Computed values

Within r2SCAN with HSE06 band edges, interstitial H in hexagonal-diamond Ge in P63/mmc (in the growth that favours it most) (remark: further charges may be stable) is found to have a defect formation enthalpy with the Fermi energy at midgap of 2.14 eV.
Within DFT-r2SCAN, GaSc₃N in #221 is found to have a volume of 16.7 Å³/atom.
Within r2SCAN+rVV10, the (11-20) surface of Sr(OH)Cl in P63mc is found to have a specific surface energy of 0.61 J/m^2.
Al on Be's site in ZnBeGe2N4 in I-4 was studied in DD-RSH-CAM, where its trap level Et − Ev (+/0) equals 4.32 eV and its trap depth Ec − Et (+/0) equals 0.04 eV.